| compound | symmetry | functional | result |
|---|---|---|---|
| Sr3V2WO9 | P4/mmm | r2SCAN meta-GGA | bulk elastic modulus 179 GPa |
| I41/a SrMoO4(112) on Cmc21 K2S3(010) | - | r2SCAN+rVV10 with HSE06 band edges | valence-band offset (SrMoO4 minus K2S3) -2.72 eV; conduction-band offset (SrMoO4 minus K2S3) 0.09 eV |